1. Al₂Cu₂HgTe₅ (space group C222): r2SCAN+rVV10 unit cell volume 1137 Å³, number of atoms in the cell 40
2. Cu₃La₃Mg (space group Cmcm): r2SCAN conventional cell volume (Z = 4) 676.8 Å³
3. AlO (space group P4₁2₁2): r2SCAN volume of the unit cell (Z = 8) 242.3 Å³, volume per atom 15.14 Å³
4. PbHgTe2 (space group P3m1): LDA unit cell volume (Z = 1) 153.3 Å³
5. AlB2 (space group P6/mmm): MACE-MPA-0 (machine-learned potential) volume of the unit cell (Z = 1) 25.19 Å³
6. TaSb2 (space group P-1): PBEsol volume of the unit cell (6 atoms) 132.8 Å³
7. CuGeRh₂ (space group Fm3̄m): optB86b-vdW cell volume V (16 atoms) 212.2 Å³, volume per atom 13.26 Å³
8. Sr2AlNbO6 (space group P4/mmm): LDA cell volume V 116.6 Å³, number of atoms in the cell 10
9. La₂MoO₆ (space group C2): HSE06 unit-cell volume 283.7 Å³, number of atoms in the cell 18
10. Fe₂Si (space group P3̄m1): r2SCAN (remark: doubtful) cell volume 63.62 Å³, number of atoms in the cell 6, volume per atom 10.60 Å³
11. CsHgScTe₃ (space group Cmcm): r2SCAN unit cell volume 865.2 Å³, number of formula units Z 4
12. Cd₃Ga₂ (space group P3̄m1): HSE06 unit cell volume (Z = 1) 114.9 Å³
13. Pd2AgSn (space group P4/mmm): PBEsol conventional cell volume 65.40 Å³, number of formula units Z 1
14. AgBS₂ (space group I4̄2d): r2SCAN volume of the unit cell (Z = 4) 258.1 Å³
15. M'-type O₄TaTm: HSE06 cell volume (12 atoms) 143.0 Å³
16. ZrSi5Ge5C (space group Cm): PBEsol conventional cell volume 475.9 Å³, number of atoms in the cell 24, volume per atom 19.83 Å³
17. Y2Ni4As3P (space group P-4m2): r2SCAN volume of the conventional unit cell (10 atoms) 154.8 Å³
18. CsCl-type CsI (space group Pm-3m): revPBE unit cell volume (2 atoms) 112.5 Å³
19. Ta₂TcW (space group Fm3̄m): r2SCAN cell volume 261.9 Å³, number of formula units Z 4
20. AlO₆Pb₂Ta (space group Fm3̄m): r2SCAN unit cell volume (40 atoms) 483.0 Å³
21. Ni₄VZr (space group C2/m): PBEsol conventional cell volume 151.3 Å³, number of atoms in the cell 12
22. Al₅InN₆ (space group P3m1): LDA conventional cell volume (Z = 1) 132.1 Å³
23. LaZn₂Zr (space group P4/mmm): r2SCAN cell volume (Z = 1) 87.68 Å³
24. (H3O)4K3Li(SO4)4 (space group P1): r2SCAN+rVV10 unit cell volume 423.6 Å³, number of formula units Z 1
25. Sc2Hf3CO2 (space group P63/mmc): r2SCAN cell volume V (16 atoms) 232.5 Å³
26. CrF₃ (space group Pm3̄m): r2SCAN cell volume V 34.84 Å³, number of atoms in the cell 4
27. GeMgN₂ (space group P3m1): rev-vdW-DF2 cell volume V 48.58 Å³, number of formula units Z 1
28. BaIn₂O₆Ru (space group R3): r2SCAN unit-cell volume (hexagonal axes) 3180 Å³, number of atoms in the cell 240
29. WMoS4 (space group Pmma): SevenNet-0+D3(BJ) (machine-learned potential) unit cell volume (12 atoms) 206.5 Å³
30. Mo₄S₂SeTe₅ (space group Pm): SCAN+rVV10 volume of the conventional unit cell 275.2 Å³, number of atoms in the cell 12
31. Sr2RuSnO6 (space group I4/m): MACE-MPA-0 (machine-learned potential) unit cell volume 264.8 Å³, number of formula units Z 2
32. Al₄RhRu₃ (space group Im3̄m): PBEsol volume of the unit cell (Z = 2) 210.5 Å³